{"formula": "plutonium (Pu)", "sg": "P63/mmc", "xc": "DFT-r2SCAN", "volume-normalized absorption cross section of a small nanosphere in water (400–700 nm) [μm²/μm³]": 9.7, "volume-normalized absorption cross section of a small nanosphere in water (700–1350 nm) [μm²/μm³]": 2.6}
{"formula": "Sr3Ag11", "sg": "Immm", "xc": "DFT-r2SCAN", "volume-normalized absorption cross section of a small nanosphere in water (400–700 nm) [μm²/μm³]": 36, "volume-normalized absorption cross section of a small nanosphere in water (700–1350 nm) [μm²/μm³]": 3.8}
{"formula": "Cu2PdSiTe4", "sg": "I-42m", "xc": "r2SCAN+rVV10", "volume-normalized absorption cross section of a small nanosphere in water (400–700 nm) [μm²/μm³]": 13, "volume-normalized absorption cross section of a small nanosphere in water (700–1350 nm) [μm²/μm³]": 15}
{"formula": "Ba2AuGa4Al3", "sg": "P-4m2", "xc": "DFT-r2SCAN", "volume-normalized absorption cross section of a small nanosphere in water (400–700 nm) [μm²/μm³]": 13, "volume-normalized absorption cross section of a small nanosphere in water (700–1350 nm) [μm²/μm³]": 6.0}
{"formula": "Ta5Ga3B", "sg": "P63/mcm", "xc": "DFT-r2SCAN", "volume-normalized absorption cross section of a small nanosphere in water (400–700 nm) [μm²/μm³]": 12, "volume-normalized absorption cross section of a small nanosphere in water (700–1350 nm) [μm²/μm³]": 4.7}
{"formula": "CaAg4Zn2", "sg": "I4/mmm", "xc": "DFT-r2SCAN", "volume-normalized absorption cross section of a small nanosphere in water (400–700 nm) [μm²/μm³]": 23, "volume-normalized absorption cross section of a small nanosphere in water (700–1350 nm) [μm²/μm³]": 2.7}
{"formula": "WMnCo", "sg": "Imma", "xc": "DFT-r2SCAN", "volume-normalized absorption cross section of a small nanosphere in water (400–700 nm) [μm²/μm³]": 9.0, "volume-normalized absorption cross section of a small nanosphere in water (700–1350 nm) [μm²/μm³]": 3.0}
{"formula": "U2N2Se", "sg": "P-3m1", "xc": "DFT-r2SCAN", "volume-normalized absorption cross section of a small nanosphere in water (400–700 nm) [μm²/μm³]": 9.4, "volume-normalized absorption cross section of a small nanosphere in water (700–1350 nm) [μm²/μm³]": 7.1}
{"formula": "RhCu5", "sg": "Cmmm", "xc": "DFT-r2SCAN", "volume-normalized absorption cross section of a small nanosphere in water (400–700 nm) [μm²/μm³]": 17, "volume-normalized absorption cross section of a small nanosphere in water (700–1350 nm) [μm²/μm³]": 3.8}
{"formula": "Pd2Pt3Zn2", "sg": "C2/m", "xc": "DFT-r2SCAN", "volume-normalized absorption cross section of a small nanosphere in water (400–700 nm) [μm²/μm³]": 17, "volume-normalized absorption cross section of a small nanosphere in water (700–1350 nm) [μm²/μm³]": 3.3}
{"formula": "Pd3Si", "sg": "C2/m", "xc": "DFT-r2SCAN", "volume-normalized absorption cross section of a small nanosphere in water (400–700 nm) [μm²/μm³]": 16, "volume-normalized absorption cross section of a small nanosphere in water (700–1350 nm) [μm²/μm³]": 4.0}
{"formula": "TaNi7As2", "sg": "I4/mmm", "xc": "DFT-r2SCAN", "volume-normalized absorption cross section of a small nanosphere in water (400–700 nm) [μm²/μm³]": 14, "volume-normalized absorption cross section of a small nanosphere in water (700–1350 nm) [μm²/μm³]": 3.7}
{"formula": "Hf4VFe5", "sg": "P4/mmm", "xc": "DFT-r2SCAN", "volume-normalized absorption cross section of a small nanosphere in water (400–700 nm) [μm²/μm³]": 12, "volume-normalized absorption cross section of a small nanosphere in water (700–1350 nm) [μm²/μm³]": 5.4}
{"formula": "MoCoP2", "sg": "P63/mmc", "xc": "DFT-r2SCAN", "volume-normalized absorption cross section of a small nanosphere in water (400–700 nm) [μm²/μm³]": 12, "volume-normalized absorption cross section of a small nanosphere in water (700–1350 nm) [μm²/μm³]": 4.3}
{"formula": "NaPd5As2", "sg": "Immm", "xc": "DFT-r2SCAN", "volume-normalized absorption cross section of a small nanosphere in water (400–700 nm) [μm²/μm³]": 22, "volume-normalized absorption cross section of a small nanosphere in water (700–1350 nm) [μm²/μm³]": 6.3}
{"formula": "Ni2AgZn3", "sg": "P4/mmm", "xc": "DFT-r2SCAN", "volume-normalized absorption cross section of a small nanosphere in water (400–700 nm) [μm²/μm³]": 23, "volume-normalized absorption cross section of a small nanosphere in water (700–1350 nm) [μm²/μm³]": 4.6}